Calculated properties

formula & symmetry & method & ρλ figure of merit for basal-plane transport [10⁻¹⁶ Ω m²] & ρλ figure of merit for c-axis transport [10⁻¹⁶ Ω m²] \\
\hline
V2Mo & I4/mmm & r2SCAN & 4.760 & 6.162 \\